| Compound | Symmetry | Method | Polarization anisotropy of the absorption onset [eV] | ion-clamped dielectric constant within the independent-particle approximation (IPA) |
|---|---|---|---|---|
| MgZrN2 | I41/amd | r2SCAN with independent particles and HSE06's gap | 0.20 | 7.29 |